Simulation summary

Task: estimate the r2SCAN+rVV10 result for the GaSb(110)/PbS(100) interface.
Answer: work of separation 0.480 J/m2 and shortest interatomic distance across the interface 2.40 angstrom

Q: What does r2SCAN+rVV10 give for R-3c ScBO3(10-14) on R-3c InBO3(10-14)?
A: The work of separation is 2.27 J/m2, the shortest interatomic distance across the interface is 2.11 angstrom and the dipole potential step across the interface is -0.420 eV.

Task: estimate the r2SCAN+rVV10 result for R-3c AlF3(01-12) on I4/mmm Ba2HfS4(001).
Answer: work of separation 0.84 J/m2, shortest interatomic distance across the interface 2.46 angstrom and dipole potential step across the interface 3.34 eV

Task: estimate the r2SCAN+rVV10 result for the TaO2(100)/c-BN(111)B interface, coincidence cell 2 (remark: this method failed a lab check: work of separation).
Answer: work of separation 1.91 J/m2

Q: What does r2SCAN+rVV10 give for the FeCo(110)/IrF3(10-14) interface (remark: this method failed a lab check: work of separation)?
A: The work of separation is 3.34 J/m2.

Q: What does r2SCAN+rVV10 give for the CuAlSe2(110)/RbTbSe2(10-11) interface?
A: The work of separation is 0.363 J/m2, the shortest interatomic distance across the interface is 2.38 angstrom and the dipole potential step across the interface is 1.26 eV.

Q: What does r2SCAN+rVV10 give for the TiGe2(010)/SrCuAs(0001) interface (remark: this method failed a lab check: work of separation)?
A: The work of separation is 1.10 J/m2.

Q: What does r2SCAN+rVV10 give for the CaS(100)/Ba3MgNb2O9(01-11) interface?
A: The work of separation is 1.62 J/m2, the shortest interatomic distance across the interface is 2.47 angstrom and the dipole potential step across the interface is 0.0234 eV.